Computed values

According to G₀W₀@HSE06 with spin-orbit coupling, Ag2MgGeTe4 in No. 121 has a signed inversion gap at the G0W0 level (negative when bands are inverted) of 1.01 eV and an energy margin of the class assignment at the G0W0 level of 1.01 eV.